DFT results

LaCo4Ga6 (P-6m2, #187) by r²SCAN => largest sphere-integrated spin magnetic moment 1.44 μB
ScNbCo4 (F-43m) by r²SCAN => distance between nearest cobalt atoms 2.41 Å, shortest Nb–Co bond length 2.83 Å, shortest Sc–Co bond length 2.83 Å
Ir4PdPt3 (I4/mmm, #139) by PBEsol+SOC => calculated E_gap 0.00 eV
SmSBr (Pmmn, #59) by r2SCAN+rVV10 shifted to the HSE06 gap (remark: 4f levels left out) => threshold energy for direct absorption of 1 per micrometer 3.95 eV, calculated absorption onset energy minus bandgap 0.26 eV, threshold energy for direct absorption of 10 per micrometer 4.23 eV, direct optical absorption coefficient α at λ = 589 nm 0.00 per μm, ideal solar cell efficiency for a 0.5 μm thick absorber with direct absorption only 0.1 %
CaHg2 (P6/mmm, #191) by r²SCAN => plasma energy 5.20 eV, root-mean-square Fermi velocity 7.86 ×10⁵ m/s, electrical resistivity times electron MFP 15.9 ×10⁻¹⁶ Ω m², lowest free-carrier plasma energy 4.77 eV, maximum plasma energy ħω_p 5.96 eV, ρλ product along the best axis 13.9 ×10⁻¹⁶ Ω m²
zinc-blende magnesium selenide (F-43m, #216), pressure: 1.5 GPa by r²SCAN => Voigt–Reuss–Hill shear modulus 17.55 GPa, E_Hill 47.69 GPa, elastic stiffness coefficient c11 68.69 GPa, elastic stiffness coefficient c12 50.15 GPa, elastic stiffness coefficient c44 26.86 GPa
ZnTiN2 (I-42d), C substituting for N, 1 in 16 by r²SCAN => substitution energy 3.97 eV
TiGeSi (C2/m, #12), fixed MoGeSi cell by r²SCAN (remark: doubtful) => ħω_p (directional average) 5.859 eV
weberite-type Dy3TaO7 (C2221, #20) by r²SCAN => Fröhlich α (electrons) 3.31, polaron binding energy E_pol (electron) 245 meV, Fröhlich coupling constant α for holes 3.84, stabilisation energy of the hole polaron 288 meV, polaron-renormalized hole effective mass 5.2 m_e
Tl2Pb3O4 (C2/c, #15) by r²SCAN => density ρ 7.96 g/cm^3, E_hull (compound itself excluded from the hull) 33 meV/atom, cohesion energy 3.68 eV atom⁻¹
beta-Ga2O3 (C2/m), C on O's site next to Ge on Ga's site by HSE => metastable (4+/3+) transition level above the valence band 1.46 eV, metastable (4+/3+) transition level below the conduction band 2.72 eV, metastable (3+/2+) triple donor level above the valence band 2.22 eV, metastable (3+/2+) triple donor level below the conduction band 1.96 eV, metastable (2+/+) double donor level above the valence band 1.31 eV, metastable (2+/+) double donor level below the conduction band 2.87 eV
Hf3SnO8 (P2, #3), missing Sn atom, in the growth limit that most favours this defect by r2SCAN with HSE06 band edges => midgap formation energy 4.28 eV